With DFT (r2SCAN), we obtain for the HfZn$_2$/3C-SiC(001) interface a specific interface energy γ$_i$ of 1.61 J m-2.